Fe2NiIr (Cmmm, no. 65), 193Ir Mössbauer spectrum
functional: DFT-r2SCAN
δ(Ir) relative to metallic Ir: 1.07 mm/s

ZrFeIr4Zn2 (P4/mmm, no. 123), 193Ir Mössbauer spectrum
functional: DFT-r2SCAN
δ(Ir) relative to metallic Ir: -0.34 mm/s

Ta6NbIr (Cmmm, no. 65), 193Ir Mössbauer spectrum
functional: DFT-r2SCAN
δ(Ir) relative to metallic Ir: 1.17 mm/s